{"compound": "hexagonal Sc3Hf2Sn3", "space_group": "P6_3/mcm, #193", "method": "DFT-r2SCAN", "calculated Eg [eV]": 0.00}
{"compound": "Cs3InS3", "space_group": "C2/m", "system": "at 300 K", "method": "r²SCAN+rVV10", "κ_lat (a axis) [W m-1 K-1]": 0.58, "κL along b [W m-1 K-1]": 0.41, "c-axis lattice thermal conductivity [W m-1 K-1]": 0.64}
{"compound": "orthorhombic Na2HPO3·5H2O", "space_group": "Pmn2_1, #31", "method": "r²SCAN+rVV10", "cV(298 K) [J/g·K]": 1.30}
{"compound": "K2AgSb3O9", "space_group": "Pn-3", "system": "Sr on Ag's site, in the growth that favours it most", "method": "r²SCAN with HSE06 band edges", "ΔEf(q = +1) with the Fermi energy at the VBM [eV]": -0.71, "ΔEf(q = 0) with the Fermi energy at the VBM [eV]": 2.15}
{"compound": "trigonal BaAl2Ti2O8", "space_group": "P-3, #147", "system": "at 600 K", "method": "DFT-r2SCAN", "frequency at 50% cumulative lattice thermal conductivity [1/cm]": 72, "frequency at 90% cumulative lattice thermal conductivity [1/cm]": 362}
{"compound": "tetragonal CsGaF4", "space_group": "P4/mmm, #123", "method": "DFT-r2SCAN", "abs(CQ) for Ga [MHz]": 38.5, "highest NQR transition frequency for Ga [MHz]": 19.2}
{"compound": "monoclinic Eu3VO5(OH)3", "space_group": "P2_1/m, #11", "method": "DFT-r2SCAN", "Eu 5d projected DOS at the Fermi level (states/eV per Eu atom)": 0.041, "Eu 4f projected DOS at the Fermi level (states/eV per Eu atom)": 4.27, "V 3d projected DOS at the Fermi level (states/eV per V atom)": 0.063, "O 2p projected DOS at the Fermi level (states/eV per O atom)": 0.078, "H 1s projected DOS at the Fermi level (states/eV per H atom)": 0.002}
{"compound": "rhombohedral SrTc2O8", "space_group": "R-3, #148", "system": "at 300 K", "method": "DFT-r2SCAN", "median free path ℓ of the phonons that carry heat [nm]": 7.7, "κ-weighted median phonon speed [km/s]": 2.3}
{"compound": "tetragonal C10H6Br4Cl2CoN2", "space_group": "P-4b2, #117", "method": "r²SCAN+rVV10", "density of states effective mass for electrons [m0]": 18, "300 K effective density of conduction-band states NC [cm⁻³]": 2e+21, "energy separation to the next conduction band of the same spin [eV]": 0.00, "hole effective mass [m0]": 30, "density-of-states mass md* for holes [m0]": 14, "effective density of states in the valence band at 300 K [cm⁻³]": 1.3e+21}
{"compound": "Y6Si2Te3S", "space_group": "C2/m", "method": "r²SCAN+rVV10", "average interband dielectric loss factor ε″ over the 800–2500 nm band": 4.8}
{"compound": "NiSi/4H-SiC(000-1) Schottky contact", "method": "DFT-r2SCAN", "γ_int [J/m^2]": 1.95}
{"compound": "Na2Cu(NO3)4", "space_group": "P21/c", "method": "DFT-r2SCAN", "magnetization [T]": 0.048}
{"compound": "trigonal Fe3Co4Ge2", "space_group": "P-3m1, #164", "method": "Meep, on r²SCAN", "wire-grid polarisation extinction ratio for 248 nm light [dB]": 26.9, "wire-grid polarizer transmittance at 248 nm [%]": 44}
{"compound": "trigonal CeAl2Ge2(10-11)", "space_group": "P-3m1, #164", "system": "9.7 Å film", "method": "DFT-PBEsol", "work function φ [eV]": 3.69}
{"compound": "monoclinic KYb(CO3)2", "space_group": "C2/c, #15", "method": "DFT-r2SCAN", "distance to the convex hull [meV/atom]": 0.0, "E_coh [eV per atom]": 5.71, "calculated density [g/cm3]": 4.35, "ΔHf (incl. SOC) [eV per atom]": -2.208}
{"compound": "rhombohedral bismuth triselenide", "space_group": "R-3m, #166", "method": "rev-vdW-DF2", "magnetic moment per atom [μ_B/atom]": 0.00}
{"compound": "epsilon-indium sulphide(0001)", "system": "terminated by In over 3 S", "method": "DFT-r2SCAN", "specific surface energy [J/m^2]": 0.24}
{"compound": "monoclinic hafnium dioxide", "space_group": "P2_1/c, #14", "system": "Ca replacing Hf adjacent to Nb replacing Hf (CaHf–NbHf)", "method": "DFT-r2SCAN", "trap level Et − Ev (-1/-2) [eV]": 3.64, "trap level Et − Ev (-2/-3) [eV]": 4.27}
{"compound": "hexagonal Y2Cu3Al", "space_group": "P6_3/mmc, #194", "method": "DFT-r2SCAN", "reflectance at 450 nm [%]": 60, "reflectance at 550 nm [%]": 57, "reflectance at 633 nm [%]": 60, "reflectance at 650 nm [%]": 60}
{"compound": "K2PbCl4", "space_group": "Pbam", "method": "r²SCAN+rVV10", "volume [Å3/atom]": 30.5}
{"compound": "tetragonal Nb5Ge3(110)/tetragonal YB4(100) interface", "method": "r²SCAN+rVV10", "work of separation [J/m^2]": 2.98, "shortest interatomic distance across the interface [Å]": 2.19, "contact potential difference (CPD) [eV]": 0.05}
{"compound": "Mg2Hf2SbAs", "space_group": "Cmcm", "system": "-0.5% biaxial strain in the (001) plane", "method": "DFT-HSE06", "calculated Eg [eV]": 0.00}
{"compound": "AgAlS1.5Se0.5", "space_group": "I-42d, #122", "system": "statistically disordered mixed crystal", "method": "DFT-r2SCAN", "mixing energy [meV/atom]": 4.1, "regular solution parameter Ω [eV per shared site]": 0.044, "calculated density [g/cm3]": 4.19, "(V − V_Vegard)/V_Vegard [%]": -0.2}
{"compound": "BaLaFeSnO6", "space_group": "Pc", "system": "spins alternating (001) planes", "method": "vdW-DF2", "maximum spin magnetic moment on a single atom [μ_B]": 3.958}
{"compound": "tetragonal BeCdGe2As4", "space_group": "I-4, #82", "system": "neutral interstitial Li (Li_i), 32-atom cell", "method": "r²SCAN+rVV10", "calculated largest eigenvalue gap in the neighborhood of the Fermi level [eV]": 0.452, "calculated ε(lowest unoccupied) − ε(highest occupied) [eV]": 0.000}
{"compound": "monoclinic Mg4Pd2Sn3", "space_group": "C2/m, #12", "method": "DFT-r2SCAN", "C11 [GPa]": 87.3, "C12 [GPa]": 56.0, "C13 [GPa]": 49.6, "C22 [GPa]": 109, "C23 [GPa]": 58.1, "C33 [GPa]": 105}
{"compound": "hexagonal HfNiP", "space_group": "P-6m2, #187", "method": "DFT-r2SCAN", "Hf 5d electron count per atom (filled states)": 3.2, "barycentre of the filled part of the Hf 5d band referenced to the Fermi energy [eV]": -3.14, "Ni 3d electron count per atom (filled states)": 8.8, "barycentre of the filled part of the Ni 3d band referenced to the Fermi energy [eV]": -2.71, "P 3p electron count per atom (filled states)": 3.8, "barycentre of the filled part of the P 3p band referenced to the Fermi energy [eV]": -4.99}
{"compound": "orthorhombic Ca2MgAs2", "space_group": "Cmc2_1, #36", "system": "Nd replacing Ca (NdCa), site 4a at 0 0.2 0.34", "method": "r²SCAN+rVV10 with HSE06 band edges", "number of unpaired non-4f electrons (q = +1)": 0.00, "number of unpaired non-4f electrons (q = 0)": 1}
{"compound": "tetragonal Fe2Zn3", "space_group": "I4/mmm, #139", "method": "DFT-r2SCAN", "electronic DOS at the Fermi energy [per eV per atom]": 0.39}
{"compound": "rhombohedral Ca3RhO6", "space_group": "R-3, #148", "method": "DFT-r2SCAN", "G [GPa]": 45.6, "modulus of elasticity [GPa]": 121, "Poisson's ratio σ": 0.32, "calculated density [g/cm3]": 3.87, "bulk modulus −V(∂P/∂V) [GPa]": 112, "elastic anisotropy index Aᵁ": 0.27}
{"compound": "trigonal AuAsTeO6", "space_group": "P-31c, #163", "method": "DFT-r2SCAN", "Au 5d projected DOS at the Fermi level (states/eV per Au atom)": 0.48, "As 4s projected DOS at the Fermi level (states/eV per As atom)": 0.003, "As 4p projected DOS at the Fermi level (states/eV per As atom)": 0.001, "Te 5s projected DOS at the Fermi level (states/eV per Te atom)": 0.004, "Te 5p projected DOS at the Fermi level (states/eV per Te atom)": 0.001, "O 2p projected DOS at the Fermi level (states/eV per O atom)": 0.029}
{"compound": "monoclinic zirconium oxide", "system": "oxygen divacancy (VO–VO)", "method": "PBE0", "binding energy Eb (isolated defects minus complex) for (Va_O-Va_O)′′ formed from Va_O′ + Va_O′ [eV]": 0.23}